According to r2SCAN, LaZn (space group Pnma) has a width of the photon-energy range with hyperbolic dispersion of 0.00 eV and an average imaginary part of the interband relative permittivity (800–2500 nm) of 48.

At the r2SCAN level, LaNiPdAl intermetallic (space group R3m) shows a width of the photon-energy range with hyperbolic dispersion of 0.00 eV and an average imaginary part of the interband relative permittivity (800–2500 nm) of 27.

According to r2SCAN, Y4IrPd3 (space group P4/mmm) has a width of the photon-energy range with hyperbolic dispersion of 0.00 eV and an average imaginary part of the interband relative permittivity (800–2500 nm) of 15.

According to r2SCAN+rVV10, the calcium lanthanum magnesium oxide CaLa2MgO (space group P4/mmm) has a width of the photon-energy range with hyperbolic dispersion of 0.00 eV and an average imaginary part of the interband relative permittivity (800–2500 nm) of 26.

According to r2SCAN, YMg3Ni intermetallic (space group P21/m) has a width of the photon-energy range with hyperbolic dispersion of 0.00 eV and an average imaginary part of the interband relative permittivity (800–2500 nm) of 50.

According to r2SCAN, Ta2IrPd (space group P4/mmm) has a width of the photon-energy range with hyperbolic dispersion of 0.00 eV and an average imaginary part of the interband relative permittivity (800–2500 nm) of 30.

According to r2SCAN, Sc2Cd2C (space group R-3m) has a width of the photon-energy range with hyperbolic dispersion of 0.00 eV and an average imaginary part of the interband relative permittivity (800–2500 nm) of 33.

According to r2SCAN, La5PtAg2 intermetallic (space group Pbam) has a width of the photon-energy range with hyperbolic dispersion of 0.00 eV and an average imaginary part of the interband relative permittivity (800–2500 nm) of 45.

At the r2SCAN level, Sc5Mg2NiPd2 intermetallic (space group P4/mbm) shows a width of the photon-energy range with hyperbolic dispersion of 0.00 eV and an average imaginary part of the interband relative permittivity (800–2500 nm) of 38.

At the r2SCAN level, Ti2PdCu intermetallic (space group P4/mmm) shows a width of the photon-energy range with hyperbolic dispersion of 0.00 eV and an average imaginary part of the interband relative permittivity (800–2500 nm) of 34.

At the r2SCAN level, the barium indium gallium germanide Ba2In3Ga4Ge (space group P-4m2) shows a width of the photon-energy range with hyperbolic dispersion of 0.00 eV and an average imaginary part of the interband relative permittivity (800–2500 nm) of 30.

At the r2SCAN level, HfZr5 (space group P-62m) shows a width of the photon-energy range with hyperbolic dispersion of 0.00 eV and an average imaginary part of the interband relative permittivity (800–2500 nm) of 43.

According to r2SCAN, HfTi2Ta intermetallic (space group P4/mmm) has a width of the photon-energy range with hyperbolic dispersion of 0.00 eV and an average imaginary part of the interband relative permittivity (800–2500 nm) of 44.

According to r2SCAN, Ti (space group R-3m) has a width of the photon-energy range with hyperbolic dispersion of 0.00 eV and an average imaginary part of the interband relative permittivity (800–2500 nm) of 41.

According to r2SCAN, LaScIn2 intermetallic (space group P4/mmm) has a width of the photon-energy range with hyperbolic dispersion of 0.00 eV and an average imaginary part of the interband relative permittivity (800–2500 nm) of 35.

At the r2SCAN level, Sc5PtZn4 (space group P4/mmm) shows a width of the photon-energy range with hyperbolic dispersion of 0.00 eV and an average imaginary part of the interband relative permittivity (800–2500 nm) of 15.